| crystal | space group | method | remark | result |
|---|---|---|---|---|
| C15 ScIr$_2$ | - | HSE | - | unit cell volume 396.0 Å³; number of atoms in the cell 24 |
| Ba$_4$Mg$_4$Bi$_2$SbAsH$_4$ | Pm | r²SCAN | - | unit cell volume 409.7 Å³; number of formula units Z 1 |
| Mn$_2$Co$_3$Si$_8$ | P4/mmm | r²SCAN | - | unit cell volume 153.1 Å³; number of atoms in the cell 13 |
| ZrRhIr2Au2 | C2/m | r²SCAN | - | volume of the unit cell 774.2 Å³; number of formula units Z 8 |
| dihafnium sulfide | P6$_3$/mmc | r²SCAN | - | cell volume V (Z = 2) 114.8 Å³ |
| BaPd2Sn2 | P-1 | r²SCAN | doubtful | volume of the conventional unit cell (5 atoms) 127.6 Å³ |
| Sb$_3$AsTe$_3$ | R-3m | r2SCAN+rVV10 | - | unit cell volume (hexagonal axes, Z = 6) 1284 Å³; volume per atom 30.56 Å³ |
| CuTiNS | R-3m | PET-OMat-S (machine-learned potential) | - | volume of the unit cell (hexagonal axes) 311.9 Å³; number of atoms in the cell 24 |
| hexagonal diamond silicon | - | GGA-PBE | - | volume of the conventional unit cell (4 atoms) 81.70 Å³ |
| BaVF6 | R-3m | WC | - | conventional cell volume (hexagonal axes) 336.1 Å³; number of atoms in the cell 24 |
| NbCrMo | Imma | PET-OMat-S (machine-learned potential) | - | cell volume 187.8 Å³; number of formula units Z 4 |
| Ag$_2$Nb$_2$O$_3$Se$_3$ | R3 | SevenNet-l3i5 (machine-learned potential) | - | volume of the unit cell (hexagonal axes) 571.3 Å³; number of formula units Z 3 |
| MgHg$_5$S$_3$Te$_3$ | P3m1 | GGA-PBEsol | - | unit cell volume 355.3 Å³; number of atoms in the cell 12 |
| ZrTaB$_4$ | P6/mmm | r²SCAN | - | cell volume V 57.90 Å³; number of atoms in the cell 6; volume per atom 9.650 Å³ |
| rutile hafnium oxide | - | DFT-LDA | - | cell volume (6 atoms) 72.49 Å³ |
| Fe$_3$PtNi$_4$ | R-3m | MACE-MPA-0 (machine-learned potential) | - | unit cell volume (hexagonal axes, 24 atoms) 289.9 Å³ |